First-principles data

| Formula | Symmetry | Functional | Volume of the conventional unit cell [Å³] | Number of formula units Z |
|---|---|---|---|---|
| Hf4Ta3 | Imm2 | PET-OMat-S (machine-learned potential) | 289.1 | 2 |